| compound | symmetry | case | theory | CBM depth below vacuum [eV] |
|---|---|---|---|---|
| ordered Ge0.25Si0.75 (001) surface | P-4m2 | Si-terminated, with Si and Si beneath, from the bulk band edges | HSE06 | 4.28 |